formula; symmetry; system; method; average S 2p3/2 core-electron binding energy (CEBE) in the core-hole approach [eV]; range of S 2p3/2 core-level binding energies across sites [eV]
Ag₄TeSeS₆; #8; element: S; r²SCAN, with a core hole; 162.28; 2.82